First-principles data

According to DFT-r2SCAN, hexagonal Mg3Rh2PdSn3 (space group P-62m) has a compression modulus of 105 GPa.
According to DFT-r2SCAN, tetragonal Rb2CdF2Cl2 (space group I4/mmm) (under 1.5 GPa) has a lowest q = 0 optical phonon frequency ν_opt (minus sign if imaginary) of 57.65 cm^-1, a relative permittivity εr (electronic contribution, averaged over directions) of 2.562, a mean long-wavelength refractive index of 1.601 and a refractive index difference ne − no of 0.053.
According to r2SCAN+rVV10, C16H11Cl7CoN3 (space group P-1) has an E above hull of 237 meV per atom, a cohesive energy of 4.86 eV per atom and a density of 1.94 g/cm³.
According to r2SCAN+rVV10, tetragonal TaO2 (100) on a cementite-type Cr3C (010) substrate has a work of separation of 3.08 J/m^2, a smallest cross-interface atomic separation of 1.81 angstrom and a work function of the film minus that of the substrate of -0.23 eV.
According to DFT-r2SCAN, a Sn atom occupying a Hf lattice site next to a Hf vacancy defect in m-hafnia (remark: Sn_Hf–v_Hf(-4) may not be converged; Sn_Hf–v_Hf can rearrange into a lower defect) has a metastable (3-/4-) CTL above the VBM of 1.25 eV and a metastable (4-/5-) CTL above the VBM of 4.44 eV.
At the DFT-r2SCAN level, CaTiSe2 (space group P2/c) shows a ΔEf of -1.71 eV per atom.
At the DFT-HSE06 level, a Ga atom occupying a Si lattice site next to a H interstitial defect in zinc-blende Si0.5Ge0.5 (space group F-43m) (ordered alloy) shows a total magnetic moment in charge state 0 of 0 Bohr magnetons and a total magnetic moment in charge state -2 of 0 Bohr magnetons.
According to DFT-r2SCAN, rhombohedral CaLa3Pt3 (space group R-3) has a density of states at the Fermi level of 0.71 per eV per atom.
At the DFT-r2SCAN level, orthorhombic distrontium silicide shows a C11 of 46.7 GPa, a C12 of 17.0 GPa, a C13 of 18.0 GPa, a C22 of 58.4 GPa, a C23 of 23.4 GPa and a C33 of 57.5 GPa.
According to Boltzmann equation in r2SCAN+rVV10, monoclinic Si2Te (space group P2/c) (temperature: 300) (remark: without scattering by electrons) has a r2SCAN BTE lattice thermal conductivity at room temperature, averaged over x, y and z of 7.68 W/mK, a lowest directional κL at room temperature (r2SCAN+vdW) of 1.08 W/mK and an anisotropy factor κ_lat(max)/κ_lat(min) at room temperature from the BTE with the r2SCAN meta-GGA of 14.27.
At the DFT-r2SCAN level, tetragonal LaNiGa3 (space group I4mm) shows a calculated energy band gap of 0.00 eV.
According to DFT-r2SCAN, cubic Cs4KHg3F12 (space group Im-3m) has a shear modulus of elasticity of 15.0 GPa, a Young's modulus of 40.4 GPa, a Poisson's ratio σ of 0.35, a density of 5.84 g/cm³, a bulk modulus of 44.2 GPa and a universal anisotropy factor AU of 0.29.